Simulation summary

Li2Al2SeTe3 (C2) | AM05 | volume of the conventional unit cell 453.0 Å³ | number of formula units Z 2
BaBeSi (Pnma, #62) | r²SCAN | unit cell volume 307.1 Å³ | number of formula units Z 4 | volume per atom 25.59 Å³
CoCdSb4 (P21/c) | WC | conventional cell volume (12 atoms) 281.1 Å³
V3Pt (Pm-3m) | PBEsol | unit cell volume 54.52 Å³ | number of atoms in the cell 4 | volume per atom 13.63 Å³
LiTaF₃ (R3̄, #148) | PBEsol | unit cell volume (hexagonal axes) 316.6 Å³ | number of atoms in the cell 30
ScTiRuO₆ (Pmn2₁, #31) | r²SCAN+U | cell volume (18 atoms) 201.2 Å³
Hf₂Zr₂O (P4/mmm, #123) | r²SCAN | volume of the conventional unit cell 92.40 Å³ | number of formula units Z 1 | volume per atom 18.48 Å³
Sr₂Pt₃Sb₄ (P4̄m2, #115) | r²SCAN | volume of the unit cell 233.0 Å³ | number of atoms in the cell 9
Ag2PbSiTe4 (I-42m) | r²SCAN | volume of the conventional unit cell 538.8 Å³ | number of formula units Z 2
Ba₂GeTe₃ (P3̄m1, #164) | PBEsol | volume of the conventional unit cell 217.9 Å³ | number of atoms in the cell 6
Zn3SnO (Pm-3m) | PBEsol | volume of the unit cell (Z = 1) 77.67 Å³
CaMgCr₄O₈ (F4̄3m, #216) | rigid-ion Morse (force field) (remark: not the ground state) | unit-cell volume 640.0 Å³ | number of atoms in the cell 56
NbB₂ (Cmmm, #65) | PET-MAD-S 1.6 (machine-learned potential) | unit cell volume 55.94 Å³ | number of atoms in the cell 6 | volume per atom 9.323 Å³
MgCd₂HgTe₄ (P4̄2m, #111) | HSE06 | cell volume 279.5 Å³ | number of atoms in the cell 8
Rb10CuAuO4Te2 (I4/mmm) | SCAN | unit cell volume (Z = 2) 1193 Å³
Pd₅Li (Cmmm, #65) | PET-OMat-S (machine-learned potential) | unit cell volume (12 atoms) 177.6 Å³
ZrRu₂Ge₂ (I4/mmm, #139) | HSE06 | cell volume 164.3 Å³ | number of atoms in the cell 10
Ag₂ZnSnTe₄ (I4̄2m, #121) | r²SCAN+rVV10 | conventional cell volume 506.7 Å³ | number of formula units Z 2 | volume per atom 31.67 Å³
CeRhAs (Pnma, #62) | HSEsol | unit-cell volume (Z = 4) 247.3 Å³ | volume per atom 20.61 Å³
InBiTa₂O₈ (P1̄, #2) | PBEsol | volume of the unit cell 304.0 Å³ | number of formula units Z 2 | volume per atom 12.67 Å³
ZrPtSTeSe₂ (Cm, #8) | r²SCAN+D3(BJ) | unit cell volume (24 atoms) 563.3 Å³
Sc6FeZn5 (Immm) | r²SCAN | unit-cell volume (24 atoms) 428.9 Å³ | volume per atom 17.87 Å³
D023 ZrAl₃ (I4/mmm, #139) | EAM (force field) | cell volume V (16 atoms) 295.5 Å³
P₈Cl (C2/m, #12) | r²SCAN+rVV10 | volume of the conventional unit cell (Z = 4) 747.4 Å³
Ta₂Nb₂VN₅ (P6̄m2, #187) | r²SCAN | conventional cell volume 104.3 Å³ | number of formula units Z 1
BaSr₂Mg₂O₅ (C2/m, #12) | LDA | volume of the unit cell 285.3 Å³ | number of formula units Z 2
HgCd₂S₂Se (R3m, #160) | r²SCAN | volume of the conventional unit cell (hexagonal axes, Z = 3) 481.2 Å³ | volume per atom 26.73 Å³
Gd₄P₃Sb (Cmmm, #65) | PET-OMat-S (machine-learned potential) | unit cell volume (16 atoms) 405.1 Å³ | volume per atom 25.32 Å³
GeSiO₄ (P2₁, #4) | MACE-MPA-0 (machine-learned potential) | volume of the conventional unit cell (12 atoms) 190.4 Å³
Ta3Sn (Pm-3n) | PET-OMat-S (machine-learned potential) | volume of the unit cell (8 atoms) 150.7 Å³
Pb3Bi2Te2Se4 (R-3m) | r²SCAN+rVV10 | unit cell volume (hexagonal axes, 33 atoms) 1017 Å³ | volume per atom 30.81 Å³
CdSe (R3m, #160) | MS-B86bl | conventional cell volume (hexagonal axes) 708.2 Å³ | number of atoms in the cell 24